At the DFT (r2SCAN) level, CaYGa6 (space group Pmm2) shows a field gradient Vzz (Ca) of 0.75 ×10²¹ V/m², a field gradient's asymmetry (Ca) of 0.20, a quadrupole coupling size (Ca) of 0.743 MHz, a highest NQR line (Ca) of 0.158 MHz, a field gradient Vzz (Y) of -1.25 ×10²¹ V/m² and a field gradient's asymmetry (Y) of 0.59.